DFT results

SrCu2S2 in I4/mmm, No. 139 by PBEsol → theoretical band gap 0.90 eV
La2MnAlO6 in P4/mmm, No. 123 by HSE06 (remark: doubtful: the run may have ended in a false, metastable or unconverged electronic or spin state) → theoretical band gap 0.00 eV
AgIr7N16 in P1, No. 1 by HSE06 → theoretical band gap 0.00 eV
Ca3GeSi2O9 in P-1, No. 2 by r2SCAN → theoretical band gap 5.12 eV